r2SCAN's bands with HSE06's correction to the gap (with spin-orbit coupling) predicts that tetragonal CsSn [P4_2/nmc] (temperature: 300, doping: 20) has a calculated Eg with SOC (negative values indicate band overlap) of 1.56 eV.